Computed values

According to r2SCAN, Ti4PdAu (P4/mmm) has an ω_p of 3.75 eV, an rms electron group velocity at E_F of 3.80 ×10⁵ m/s, a ρ_0λ product of 14.2 ×10⁻¹⁶ Ω m², a lowest free-carrier plasma energy of 2.90 eV, a largest intraband plasma frequency of 4.11 eV and a product of resistivity and electron mean free path along the most favourable axis of 12.3 ×10⁻¹⁶ Ω m².
According to r2SCAN+rVV10, WSi2(110) with a Na(110) overlayer has an ideal work of separation of 1.12 J/m2, a work of adhesion W_ad (at most 2γ_metal) of 0.53 J/m2, a contact angle of 0 deg and an interfacial distance of 2.64 Å.
At the r2SCAN + SOC level, electrons in AgTaF6 (P42/mcm) (remark: The electrons are so heavy that they may hop rather than move in bands, which the calculation assumes) shows a Seebeck coefficient at 600 K and a carrier concentration of 1e+18 cm⁻³ of -794 μV/K, a Seebeck coefficient at 600 K and a carrier concentration of 1e+19 cm⁻³ of -596 μV/K, a Seebeck coefficient at 600 K and a carrier concentration of 1e+20 cm⁻³ of -398 μV/K and a Seebeck coefficient at 600 K and a carrier concentration of 1e+21 cm⁻³ of -210 μV/K.
At the HSE06 level, Al2Co3Ta3 (R32) shows a volume of 14 Å^3/atom.
At the r2SCAN level, Y8PtIn2 (C2/m) shows a spectral extent of optical hyperbolicity of 0.00 eV and a mean imaginary dielectric constant ε₂ due to interband transitions at wavelengths of 800 to 2500 nm of 36.
According to r2SCAN, PrPS (Pnma) (at 300 K) has a median mean free path Λ of thermal energy carriers of 40 nm, a median group velocity v_g of the heat carriers of 2.6 km/s and a thermal-conductivity-weighted median phonon lifetime of 14 ps.
According to r2SCAN+rVV10 shifted to the HSE06 gap, C16H12BrClO2S (P-1) has a long-wavelength refractive index of 1.82, an ion-clamped dielectric constant of 3.31, a n(589 nm) of 1.87, a birefringence in the long-wavelength limit of 0.172, a double refraction for 589 nm light of 0.194 and an Abbe's number of 21.
According to r2SCAN and r2SCAN+rVV10, SnSb2Se5 (P1) has a highest linear electro-optical (Pockels) coefficient of 13.4 pm/V, a largest product of the cubed refractive index and the Pockels coefficient of 201 pm/V and a largest electro-optic n³r normalised to the permittivity along the field of 24.6 pm/V.
At the r2SCAN level, Ga2PtIrCa (P4/nmm) shows a volume-specific absorption cross-section σ_abs/V of a small sphere in H₂O (400–700 nm) of 20 μm²/μm³ and a volume-specific absorption cross-section σ_abs/V of a small sphere in H₂O (700–1350 nm) of 5.7 μm²/μm³.
According to HSE06, RbLi2Ga2B3O9 (P2/c) has a computed smallest valence-to-conduction band separation at the same k-point of 5.93 eV and a computed band gap including spin-orbit coupling of 5.82 eV.
According to r2SCAN, RhVMg (I4/mmm) has an average Bader charge of Mg of 1.21 e, an average Bader charge of V of 0.71 e and an average Bader charge of Rh of -1.93 e.
According to LDA, Hf2RuPd (Fm-3m) has an average DOS within approximately ±0.2 eV of the Fermi level of 0.751 states/eV per atom and a ⟨v_F⟩ of 4.706 10⁵ m/s.
According to HSE06 + SOC, electrons in pyrochlore Ta2Sn2O7 has a Seebeck coefficient at 900 K and a carrier concentration of 1e+18 cm⁻³ of -802 μV/K, a Seebeck coefficient at 900 K and a carrier concentration of 1e+19 cm⁻³ of -604 μV/K, a Seebeck coefficient at 900 K and a carrier concentration of 1e+20 cm⁻³ of -406 μV/K and a Seebeck coefficient at 900 K and a carrier concentration of 1e+21 cm⁻³ of -212 μV/K.
At the r2SCAN+rVV10 shifted to the HSE06 gap level, C18H22NiO14 (P-1) shows an optical absorption edge at 1 μm⁻¹ (direct transitions only) of 3.91 eV, a computed absorption onset energy minus bandgap of 0.00 eV, an optical absorption edge at 10 μm⁻¹ (direct transitions only) of 4.01 eV, an optical absorption coefficient for vertical transitions at a wavelength of 589 nm of 0.00 per μm and a photovoltaic efficiency limit of a 0.5 μm film from direct optical transitions of 0.1 %.
At the HSE06 level, BiGeTe3 (C2/m) shows a computed smallest valence-to-conduction band separation at the same k-point of 0.20 eV and a computed band gap including spin-orbit coupling of 0.00 eV.
According to r2SCAN, CuPd6Ni (P4/mmm) has an unscreened Drude plasma energy of 5.97 eV, a smallest principal value of unscreened ħω_p of 5.76 eV, a ħω of the lowest plasmon of 7.78 eV, a plasmonic figure of merit −ε′/ε″ at 633 nm of 0.86, a solar absorptance α_s (opaque) of 26 % and a visible light transmission (VLT) through a 10 nm film of 23 %.
At the r2SCAN level, RuNbB (Pmma) shows a volume of 12 Å^3/atom.
According to vdW-DF2, GaZnLa (Ima2) (remark: doubtful: it includes the strain energy of another functional's geometry) has a formation energy per atom of -0.5 eV per atom.
According to r2SCAN, Zn5AuCu4 (P4/mmm) has an unscreened Drude plasma energy of 8.62 eV, a smallest principal value of unscreened ħω_p of 7.99 eV, a ħω of the lowest plasmon of 12.97 eV, a plasmonic figure of merit −ε′/ε″ at 633 nm of 5.9, a solar absorptance α_s (opaque) of 18 % and a visible light transmission (VLT) through a 10 nm film of 56 %.
According to r2SCAN, Y3Lu5O12 (I212121) has a m_e* along c of 0.49 mₑ, a conduction-band effective mass along a of 0.50 mₑ and a b-axis electron effective mass of 0.50 mₑ.
At the r2SCAN level, Ga2Pt2Sr (I4/mmm) shows a Sr 4d PDOS at E_F (states/eV/Sr atom) of 0.36, a Pt 5d PDOS at E_F (states/eV/Pt atom) of 0.30, a Ga 4s PDOS at E_F (states/eV/Ga atom) of 0.084 and a Ga 4p PDOS at E_F (states/eV/Ga atom) of 0.47.
According to PBEsol, Ba2SeH2 (P-3m1) (at 4 GPa) has a lowest optical phonon frequency at Γ (imaginary shown as negative) of 80.45 cm⁻¹, an average high-frequency dielectric constant of 4.958, a directionally averaged long-wavelength refractive index of 2.227 and a double refraction (n_e − n_o) of -0.008.
At the r2SCAN+rVV10 level, melt-quenched amorphous Ti24Zn6.4Ta2.8Al2.1O64.7 (remark: a learned potential made the glass) shows a density (d) of 4.605 g/cc, a Young's modulus E of 116.348 GPa, an average cation CN of 5.439, a mean bond distance of 1.948 Å and a formation energy per atom (E_form) of -3.049 eV per atom.
At the r2SCAN level, GaMo4Se4S4 (F-43m) shows a formation energy per atom of -0.8 eV per atom.